Q: What does DFT-r2SCAN give for tetragonal AuAgO2 in I4_122?
A: The Re εr at 633 nm wavelength is 0.73 and the ε2 at 633 nm is 5.9.

Q: What does r2SCAN+U give for rhombohedral TiSc2MnO6 in R3?
A: The effective mass of electrons in the (001) plane is 6.3 m_e and the electron m* (∥ c) is 8.4 m_e.

Q: What does r2SCAN with HSE06 band edges give for the point defect Mg_{La} in monoclinic GaLa2N3 in C2/c (Wyckoff position 8f (0.24, 0.21, 0.85), chemical potentials set by the host's decomposition products)?
A: The formation energy (charge +2, Fermi level at VBM) is 1.31 eV and the formation energy (charge -1, Fermi level at VBM) is 2.99 eV.

Task: estimate the DFT-PBEsol result for monoclinic NiV3O8 in Cm.
Answer: formation energy from the elements -2.1 eV per atom

Q: What does DFT-r2SCAN give for tetragonal SnZnAg2 in P4/mmm?
A: The formation energy from the elements is 0.1 eV per atom.

Q: What does DFT-HSE06 give for orthorhombic RhSbO4 in Pnc2?
A: The calculated direct gap Eg^dir is 2.48 eV, the calculated band gap including spin-orbit coupling is 2.44 eV and the calculated direct gap Eg,dir with spin-orbit coupling included is 2.48 eV.

Q: What does DFT-PBEsol give for hexagonal Hg3Pt2Sr in P6/mmm?
A: The lowest zone-centre optic mode frequency (negative when imaginary) is 20.22 cm-1.

Q: What does DFT-r2SCAN give for rhombohedral PtZnO3 in R-3?
A: The E_hull is 40 meV/atom, the cohesive energy of the solid is 4.15 eV per atom, the crystallographic density Dx is 9.44 g/cm3 and the ΔEf with SOC is -1.029 eV per atom.

Q: What does r2SCAN with HSE06 band edges give for the point defect N_{O} in bodieite (Bi2SO10Te2) (Wyckoff site 8f, x = 0.2, y = 0.39, z = 0.01, optimal growth conditions for forming this defect) (remark: further charges may be stable)?
A: The formation energy (EF = Eg/2) is 2.94 eV.

Q: What does r2SCAN with spin–orbit coupling give for electron transport in monoclinic hydrated lime (Ca(OH)2) in C2/c?
A: The maximum S²σ/τ at 300 K is 2.9 ×10¹⁰ W/(m K² s), the maximum S²σ/τ at 600 K is 8.0 ×10¹⁰ W/(m K² s) and the maximum S²σ/τ at 900 K is 14 ×10¹⁰ W/(m K² s).

Task: estimate the DFT-r2SCAN result for cubic Heusler GaMnNi2.
Answer: Re εr at 633 nm wavelength 2.7 and ε2 at 633 nm 13

Task: estimate the DFT-r2SCAN result for tetragonal Al4Au3PdSr2 in P-4m2.
Answer: superconducting energy gap 0.083 meV, London penetration depth λL 50 nm, SC coherence length (ξ) 1100 nm, phonon-enhanced Sommerfeld coefficient 15 mJ/(K² mol of formula units), spin-summed Fermi-level DOS 0.43 per eV per atom and plasma frequency 4.8 eV

Task: estimate the DFT-HSE06 result for monoclinic GeNTe in Cm.
Answer: calculated band-gap energy 1.6 eV

Q: What does DFT-r2SCAN give for tetragonal Cs2PbN2O6Cl2 in I4_1/amd?
A: The single-crystal elastic constant C11 is 50.8 GPa, the single-crystal elastic constant C12 is 14.3 GPa, the single-crystal elastic constant C13 is 12.9 GPa, the single-crystal elastic constant C33 is 33.5 GPa, the single-crystal elastic constant C44 is 6.7 GPa and the single-crystal elastic constant C66 is 8.0 GPa.

Task: estimate the r2SCAN+rVV10 result for Fr2LiTmAt6 in Fm-3m (remark: 4f levels left out).
Answer: E_hull 9 meV/atom, crystallographic density Dx 6.95 g/cm3 and ΔEf with SOC -1.272 eV per atom

Q: What does r2SCAN+U give for monoclinic RuCoSr2O6 in C2/m?
A: The crystallographic density Dx is 5.98 g/cm3 and the energy relative to competing phases is -4 meV/atom.

Task: estimate the DFT-r2SCAN result for tetragonal TiGeSb in P4/nmm.
Answer: ρλ product along the least favorable axis 48.2 ×10⁻¹⁶ Ω m²

Task: estimate the DFT-r2SCAN result for tetragonal ZnCu2GeTe4 in I-42m (uniaxially strained by +1.5% along [100]).
Answer: V/N 27 Å³ per atom

Q: What does HISS give for hexagonal Ni5Pd(11-20) in P-6m2 (5.1-Å-thick slab)?
A: The magnetic moment is 0.8 μ_B/atom.

Task: estimate the HSE06 with spin–orbit coupling result for monoclinic ZnCu2SiTe2Se2 in C2.
Answer: intrinsic carrier conc. (T = 600 K) 1.2e+14 cm⁻³ and intrinsic carrier conc. (T = 900 K) 1.7e+16 cm⁻³

Task: estimate the HSE06 with spin–orbit coupling result for holes in Ag2Sc2ZrS6 in P-31m.
Answer: thermoelectric power at 300 K and a carrier density of 1e+18 cm⁻³ 584 μV K⁻¹, thermoelectric power at 300 K and a carrier density of 1e+19 cm⁻³ 394 μV K⁻¹, thermoelectric power at 300 K and a carrier density of 1e+20 cm⁻³ 228 μV K⁻¹ and thermoelectric power at 300 K and a carrier density of 1e+21 cm⁻³ 66 μV K⁻¹

Task: estimate the DFT-r2SCAN result for monoclinic Pt5Ni2Co2 in C2/m.
Answer: magnetization 0.75 T and spin polarization at the Fermi level -63 %

Task: estimate the DFT-r2SCAN result for tetragonal Al2CuAg in I-4m2.
Answer: basal-plane ρλ 7.855 10⁻¹⁶ Ω m²

Q: What does DFT-r2SCAN give for orthorhombic Sn3Au5Sr2 in Ibam?
A: The electron occupation of the 5d subshell per gold atom is 9.7, the Au 5d-band center vs. EF (occupied states) is -4.77 eV, the electron occupation of the 5s subshell per tin atom is 1.6, the Sn 5s-band center vs. EF (occupied states) is -7.58 eV, the electron occupation of the 5p subshell per tin atom is 3.2 and the Sn 5p-band center vs. EF (occupied states) is -3.10 eV.